{"compound": "trigonal Sr₃Ni₂Cu₂As₄", "space_group": "P-3m1", "method": "r²SCAN", "average imaginary part of the interband relative permittivity (800–2500 nm)": 11}
{"compound": "orthorhombic ZrTa₂B₄", "space_group": "Immm", "method": "r²SCAN", "average imaginary part of the interband relative permittivity (800–2500 nm)": 36}
{"compound": "monoclinic Ag₅Al", "space_group": "Cm", "method": "r²SCAN", "average imaginary part of the interband relative permittivity (800–2500 nm)": 52}
{"compound": "La2Cu3ZnGe4", "space_group": "P-4m2", "method": "r²SCAN", "average imaginary part of the interband relative permittivity (800–2500 nm)": 30}
{"compound": "tetragonal Ca₅CuAg₄", "space_group": "P4/mmm", "method": "r²SCAN", "average imaginary part of the interband relative permittivity (800–2500 nm)": 3.7}
{"compound": "orthorhombic Ba₂TlIn", "space_group": "Amm2", "method": "r²SCAN", "average imaginary part of the interband relative permittivity (800–2500 nm)": 31}
{"compound": "monoclinic IrPd₂Pt₃", "space_group": "C2/m", "method": "r²SCAN", "average imaginary part of the interband relative permittivity (800–2500 nm)": 83}
{"compound": "orthorhombic CuGe₂SiAs₄", "space_group": "Fmm2", "method": "r²SCAN", "average imaginary part of the interband relative permittivity (800–2500 nm)": 5.8}
{"compound": "CoAl6Si2", "space_group": "P-62m", "method": "r²SCAN", "average imaginary part of the interband relative permittivity (800–2500 nm)": 35}
{"compound": "tetragonal BaMg₂Ir₂", "space_group": "I4/mmm", "method": "r²SCAN", "average imaginary part of the interband relative permittivity (800–2500 nm)": 27}
{"compound": "monoclinic BaCu₂Sn₂", "space_group": "C2/m", "method": "r²SCAN", "average imaginary part of the interband relative permittivity (800–2500 nm)": 16}
{"compound": "tetragonal Pt₃Si", "space_group": "I4/mcm", "method": "r²SCAN", "average imaginary part of the interband relative permittivity (800–2500 nm)": 38}